First-principles data

Calculations on Na3Mg2UTe6 in C2/m with r2SCAN+rVV10 yield a Na a-axis RMS displacement at 298 K of 0.162 Å, a r.m.s. amplitude of vibration of sodium parallel to the b axis at 298 K of 0.161 Å, a r.m.s. amplitude of thermal vibration of Na along the c-axis at T = 298 K of 0.150 Å, a Mg a-axis RMS displacement at 298 K of 0.134 Å, a r.m.s. amplitude of vibration of magnesium parallel to the b axis at 298 K of 0.132 Å and a r.m.s. amplitude of thermal vibration of Mg along the c-axis at T = 298 K of 0.153 Å. Calculations on CdUO4 in Cmmm with r²SCAN yield a Cd a-axis RMS displacement at 298 K of 0.091 Å, a r.m.s. amplitude of vibration of cadmium parallel to the b axis at 298 K of 0.079 Å, a r.m.s. amplitude of thermal vibration of Cd along the c-axis at T = 298 K of 0.077 Å, a U a-axis RMS displacement at 298 K of 0.068 Å, a r.m.s. amplitude of vibration of uranium parallel to the b axis at 298 K of 0.090 Å and a r.m.s. amplitude of thermal vibration of U along the c-axis at T = 298 K of 0.051 Å. With r²SCAN, we obtain for Pt2AlCrO8 in No. 71 a Cr a-axis RMS displacement at 298 K of 0.050 Å, a r.m.s. amplitude of vibration of chromium parallel to the b axis at 298 K of 0.054 Å, a r.m.s. amplitude of thermal vibration of Cr along the c-axis at T = 298 K of 0.053 Å, an O a-axis RMS displacement at 298 K of 0.058 Å, a r.m.s. amplitude of vibration of oxygen parallel to the b axis at 298 K of 0.074 Å and a r.m.s. amplitude of thermal vibration of O along the c-axis at T = 298 K of 0.065 Å. With r2SCAN+U, we obtain for La4Co3MnO12 in P-1 a La a-axis RMS displacement at 298 K of 0.071 Å, a r.m.s. amplitude of vibration of lanthanum parallel to the b axis at 298 K of 0.075 Å, a r.m.s. amplitude of thermal vibration of La along the c-axis at T = 298 K of 0.072 Å, a Co a-axis RMS displacement at 298 K of 0.058 Å, a r.m.s. amplitude of vibration of cobalt parallel to the b axis at 298 K of 0.059 Å and a r.m.s. amplitude of thermal vibration of Co along the c-axis at T = 298 K of 0.060 Å. Calculations on Cs2Zn3S4 in No. 72 with r2SCAN+rVV10 yield a S a-axis RMS displacement at 298 K of 0.105 Å, a r.m.s. amplitude of vibration of sulfur parallel to the b axis at 298 K of 0.106 Å and a r.m.s. amplitude of thermal vibration of S along the c-axis at T = 298 K of 0.110 Å. Calculations on Na2UBr6 in No. 164 with r2SCAN+U yield a r.m.s. amplitude of thermal vibration of Na along the c-axis at T = 298 K of 0.226 Å, a 298 K rms displacement ⟨u_⊥c²⟩^(1/2) of sodium atoms of 0.182 Å, a r.m.s. amplitude of thermal vibration of U along the c-axis at T = 298 K of 0.141 Å, a 298 K rms displacement ⟨u_⊥c²⟩^(1/2) of uranium atoms of 0.135 Å, a r.m.s. amplitude of thermal vibration of Br along the c-axis at T = 298 K of 0.188 Å and a 298 K rms displacement ⟨u_⊥c²⟩^(1/2) of bromine atoms of 0.183 Å. Calculations on Rb2(OH)Br in No. 11 with r2SCAN+rVV10 yield a H a-axis RMS displacement at 298 K of 0.192 Å, a r.m.s. amplitude of vibration of hydrogen parallel to the b axis at 298 K of 0.262 Å, a r.m.s. amplitude of thermal vibration of H along the c-axis at T = 298 K of 0.236 Å, a Br a-axis RMS displacement at 298 K of 0.169 Å, a r.m.s. amplitude of vibration of bromine parallel to the b axis at 298 K of 0.175 Å and a r.m.s. amplitude of thermal vibration of Br along the c-axis at T = 298 K of 0.154 Å. Calculations on X1-Er2SiO5 with r²SCAN yield an O a-axis RMS displacement at 298 K of 0.083 Å, a r.m.s. amplitude of vibration of oxygen parallel to the b axis at 298 K of 0.078 Å and a r.m.s. amplitude of thermal vibration of O along the c-axis at T = 298 K of 0.082 Å. Calculations on Na3Ca2BiO6 in Fddd with r²SCAN yield a Na a-axis RMS displacement at 298 K of 0.101 Å, a r.m.s. amplitude of vibration of sodium parallel to the b axis at 298 K of 0.123 Å, a r.m.s. amplitude of thermal vibration of Na along the c-axis at T = 298 K of 0.104 Å, a Ca a-axis RMS displacement at 298 K of 0.080 Å, a r.m.s. amplitude of vibration of calcium parallel to the b axis at 298 K of 0.077 Å and a r.m.s. amplitude of thermal vibration of Ca along the c-axis at T = 298 K of 0.073 Å. Calculations on KCuHfS3 in No. 63 with r²SCAN yield a Hf a-axis RMS displacement at 298 K of 0.076 Å, a r.m.s. amplitude of vibration of hafnium parallel to the b axis at 298 K of 0.100 Å, a r.m.s. amplitude of thermal vibration of Hf along the c-axis at T = 298 K of 0.087 Å, a S a-axis RMS displacement at 298 K of 0.085 Å, a r.m.s. amplitude of vibration of sulfur parallel to the b axis at 298 K of 0.095 Å and a r.m.s. amplitude of thermal vibration of S along the c-axis at T = 298 K of 0.087 Å. With r²SCAN, we obtain for Al2TeS4 in I4/m a r.m.s. amplitude of thermal vibration of Al along the c-axis at T = 298 K of 0.085 Å, a 298 K rms displacement ⟨u_⊥c²⟩^(1/2) of aluminum atoms of 0.112 Å, a r.m.s. amplitude of thermal vibration of Te along the c-axis at T = 298 K of 0.095 Å, a 298 K rms displacement ⟨u_⊥c²⟩^(1/2) of tellurium atoms of 0.115 Å, a r.m.s. amplitude of thermal vibration of S along the c-axis at T = 298 K of 0.098 Å and a 298 K rms displacement ⟨u_⊥c²⟩^(1/2) of sulfur atoms of 0.109 Å. Calculations on Li8Bi2PdO10 in C2/m with r²SCAN yield a Pd a-axis RMS displacement at 298 K of 0.073 Å, a r.m.s. amplitude of vibration of palladium parallel to the b axis at 298 K of 0.085 Å, a r.m.s. amplitude of thermal vibration of Pd along the c-axis at T = 298 K of 0.064 Å, an O a-axis RMS displacement at 298 K of 0.089 Å, a r.m.s. amplitude of vibration of oxygen parallel to the b axis at 298 K of 0.094 Å and a r.m.s. amplitude of thermal vibration of O along the c-axis at T = 298 K of 0.095 Å. Calculations on Ag2FeSnSe4 in No. 31 with r2SCAN+rVV10 yield an Ag a-axis RMS displacement at 298 K of 0.213 Å, a r.m.s. amplitude of vibration of silver parallel to the b axis at 298 K of 0.190 Å, a r.m.s. amplitude of thermal vibration of Ag along the c-axis at T = 298 K of 0.178 Å, a Fe a-axis RMS displacement at 298 K of 0.128 Å, a r.m.s. amplitude of vibration of iron parallel to the b axis at 298 K of 0.144 Å and a r.m.s. amplitude of thermal vibration of Fe along the c-axis at T = 298 K of 0.135 Å. With r²SCAN, we obtain for CaBiO3 in No. 146 a r.m.s. amplitude of thermal vibration of Ca along the c-axis at T = 298 K of 0.086 Å, a 298 K rms displacement ⟨u_⊥c²⟩^(1/2) of calcium atoms of 0.083 Å, a r.m.s. amplitude of thermal vibration of Bi along the c-axis at T = 298 K of 0.079 Å, a 298 K rms displacement ⟨u_⊥c²⟩^(1/2) of bismuth atoms of 0.071 Å, a r.m.s. amplitude of thermal vibration of O along the c-axis at T = 298 K of 0.101 Å and a 298 K rms displacement ⟨u_⊥c²⟩^(1/2) of oxygen atoms of 0.093 Å. Calculations on AgHg2InTe4 in No. 121 with r2SCAN+rVV10 yield a r.m.s. amplitude of thermal vibration of Ag along the c-axis at T = 298 K of 0.182 Å, a 298 K rms displacement ⟨u_⊥c²⟩^(1/2) of silver atoms of 0.192 Å, a r.m.s. amplitude of thermal vibration of Hg along the c-axis at T = 298 K of 0.203 Å, a 298 K rms displacement ⟨u_⊥c²⟩^(1/2) of mercury atoms of 0.193 Å, a r.m.s. amplitude of thermal vibration of In along the c-axis at T = 298 K of 0.134 Å and a 298 K rms displacement ⟨u_⊥c²⟩^(1/2) of indium atoms of 0.143 Å. Calculations on Nb2BN in Cmcm with r²SCAN yield a N a-axis RMS displacement at 298 K of 0.063 Å, a r.m.s. amplitude of vibration of nitrogen parallel to the b axis at 298 K of 0.058 Å and a r.m.s. amplitude of thermal vibration of N along the c-axis at T = 298 K of 0.062 Å.